| Crystal | Space group | System | Theory | Remark | Result |
|---|---|---|---|---|---|
| Cu2PtPd5 | Pbam, no. 55 | - | DFT-r2SCAN | - | mean interband ε″ (800–2500 nm) 42 |
| SbSeO3F | P2_1/m, no. 11 | positive charge carriers (holes) | HSE06 + spin-orbit coupling | - | Seebeck coefficient α for a doping density of 1e+18/cm³ at 600 K 746 μV K⁻¹; Seebeck coefficient α for a doping density of 1e+19/cm³ at 600 K 548 μV K⁻¹; Seebeck coefficient α for a doping density of 1e+20/cm³ at 600 K 352 μV K⁻¹; Seebeck coefficient α for a doping density of 1e+21/cm³ at 600 K 173 μV K⁻¹ |
| TiZr3Am4O14 | R-3m, no. 166 | - | r2SCAN shifted to the HSE06 gap | - | ordinary-ray index of refraction at a wavelength of 589 nm 2.21; n (E ∥ c, λ = 589 nm) 2.22 |
| SnBeAg2S4 | I-4, no. 82 | - | QSGW | - | minimum vertical gap E_g,dir in qsGW 2.72 eV |
| tetragonal BaTiO3 (100)/cubic CaS (100) stack | - | - | r2SCAN+rVV10 | - | work of separation per unit area 1.78 J/m2; shortest interatomic distance across the interface 2.43 Å; interface dipole potential step ΔV 0.35 eV |
| Zn2PtMn | Pmmn, no. 59 | - | DFT-r2SCAN | - | d ln μ/d ln V of the magnetic moment μ 0.42; bulk modulus under hydrostatic loading 139 GPa |
| Ti8IrPt7Ge8 | Pm | - | DFT-r2SCAN | - | calculated band gap E_g 0.00 eV |
| Cs2LiBaBr5 | Cmc21 | - | r2SCAN+rVV10 shifted to the HSE06 gap | - | direct absorption edge (α = 1 μm⁻¹) 5.69 eV; calculated excess of the optical onset over the energy gap 0.22 eV; direct absorption edge (α = 10 μm⁻¹) 6.33 eV; α_dir(589 nm) 0.00 per μm; ideal solar conversion efficiency of a 0.5 micron thick PV cell without phonon-assisted absorption 0.0 % |
| C7H11NO4 | P21 | - | r2SCAN+rVV10 | - | m_e* at 3° from [101] 3.1 m_e; electron effective mass m_e* along the b direction 7.4 m_e; m_e* at 6° from [10−1] 30 m_e |
| InZr3S | Cmcm, no. 63 | - | DFT-r2SCAN | - | main component V_zz of the EFG tensor at In 10.7 ×10²¹ V/m²; quadrupole asymmetry parameter for indium 0.60; In quadrupolar coupling constant C_Q (absolute value) 201 MHz; frequency of the uppermost In NQR line 32.4 MHz; main component V_zz of the EFG tensor at S -1.64 ×10²¹ V/m²; quadrupole asymmetry parameter for sulfur 0.55 |
| cristobalite-like germanium diselenide | I-42d, no. 122 | - | r2SCAN+rVV10 shifted to the HSE06 gap | - | calculated excess of the optical onset over the energy gap 0.47 eV; direct absorption edge (α = 10 μm⁻¹) 3.00 eV; α_dir(589 nm) 0.00 per μm; ideal solar conversion efficiency of a 0.5 micron thick PV cell without phonon-assisted absorption 5.8 % |
| CH4FrN3 | Pnma, no. 62 | - | r2SCAN+rVV10 | - | E_hull 0.0 meV atom⁻¹; crystallographic density D_x 4.54 g/cm³; formation energy E_f calculated with spin–orbit coupling (SOC) -0.393 eV atom⁻¹ |
| Ta2TiHfB4 | Pmm2, no. 25 | - | DFT-r2SCAN | metallic, and in good metals electrons carry most of the heat | B/G ratio 1.26; speed of sound (longitudinal) 6.68 km/s; transverse wave speed c_T 4.15 km/s; mean sound velocity v_m 4.58 km/s; Debye temperature θ_D 604 K; minimum lattice thermal conductivity κ_min 1.6 W m-1 K-1 |
| RuLiO3(0 0 1) surface | P2_1/m, no. 11 | thickness t = 21.3 Å | DFT-HSE06 | - | WF 6.37 eV |
| L10 PtV | - | (001) plane strained biaxially by +2% | HSE12s+SOC | - | lowest ω_opt(Γ) (< 0 if imaginary) 173.3 cm⁻¹ |
| Be2CoFe | I4/mmm, no. 139 | - | DFT-r2SCAN | - | plasma frequency anisotropy ω_p,mid/ω_p,max along the principal axes 1; solar-weighted absorptance of a planar surface 39 %; luminous transmittance in daylight (10 nm film) 22 %; quasi-static Q_LSPR (−ε_1/ε_2) at 555 nm 0.21; reflectivity R(λ = 555 nm) 56 %; polarization-dependent reflectance difference (555 nm) 9 points |
| RbBBr3 | Pnnm, no. 58 | - | r2SCAN+rVV10 | - | calculated minimum direct band gap 4.63 eV |
| LiNa3P2O7 | C222_1, no. 20 | - | GW (G0W0@r2SCAN) | - | calculated minimum direct band gap 9.06 eV; VBM quasiparticle weight Z 0.82; Z(CBM) 0.88 |
| AlScSr2O5 | Cmc2_1, no. 36 | - | r2SCAN + spin-orbit coupling | - | spin-splitting energy ΔE (VB) 5 meV; CB spin splitting 0.00 meV |
| ZrGd2O5(1 0 0) surface | Cmcm, no. 63 | outermost layer ZrGd2O5, subsurface ZrGd2O5 | DFT-r2SCAN | - | outward displacement of the outermost Gd atoms relative to the slab centre 0.01 Å; outward displacement of the outermost Zr atoms relative to the slab centre -0.27 Å |
| Mg3LaP3 | R-3, no. 148 | - | DFT-r2SCAN | - | E_form -1.07 eV atom⁻¹ |
| NbSr2Li3N4 | Pnnm, no. 58 | - | r2SCAN + spin-orbit coupling | - | spin-splitting energy ΔE (VB) 0.00 meV; valence-band spin-splitting constant 0.00 eV Å; CB spin splitting 0.00 meV; coefficient α of the linear-in-k spin splitting in the conduction band 0.00 eV Å |
| BeSnAsP | I212121 | - | DFT-r2SCAN | - | E_hull 8 meV atom⁻¹; cohesive energy 3.60 eV atom⁻¹; crystallographic density D_x 4.61 g/cm³; formation energy E_f calculated with spin–orbit coupling (SOC) -0.267 eV atom⁻¹ |
| NiSbF5 | P-1, no. 2 | - | r2SCAN+U | - | T_MF 75 K; paramagnetic Curie temperature θ_p -75 K; energy span of the magnon dispersion 20 meV; maximum magnon velocity 11 km/s; slowest spin-wave velocity v_sw 1.2 km/s |
| Rb2VBr4 | I4/mmm | - | DFT-HSE06 | - | magnitude of the largest V magnetic moment within atomic spheres 2.58 μB |
| AlBN2/GaN gate stack | - | - | r2SCAN with hybrid band edges | a learned potential made the glass; this method failed a lab check: barrier for electrons | conduction band discontinuity (barrier for electrons) 1.97 eV |
| BaNaAs | P-62m, no. 189 | - | SevenNet-0 (machine-learned potential) | - | second-order elastic constant C44 14.68 GPa; ν_VRH 0.306; longitudinal sound velocity v_l (polycrystalline) 3.125 km/s; polycrystalline shear wave velocity 1.652 km/s; Θ_D (elastic) 174.8 K |
| hexagonal boron nitride | - | nitrogen antisite on the boron site complexed with a nitrogen antisite on the boron site | DFT-HSE06 | the host may rearrange around N_B–N_B(-1) | (0/-) defect level above the top of the valence band 4.69 eV; (0/-) defect level below the bottom of the conduction band 0.86 eV |
| Nb12Li11O36 | P1, no. 1 | - | DFT-r2SCAN | - | saturation magnetic polarisation J_s 0.018 T |
| trigonal SnS2 (0001) on cubic YPtSb (110) | - | - | r2SCAN+rVV10 with HSE06 band edges | - | valence band offset of SnS2 with respect to YPtSb -2.13 eV; conduction band offset of SnS2 with respect to YPtSb -0.488 eV |
| Cu6AgGe | P-6m2, no. 187 | - | SevenNet-l3i5 (machine-learned potential) | - | compression modulus 130 GPa |
| CuCoTi2(1 1 0) surface | P4mm, no. 99 | thickness t = 4.3 Å | DFT-PBEsol | - | N(E) within ~0.2 eV of E_F 1.178 states/eV per atom; maximum local spin moment 0.000 μB |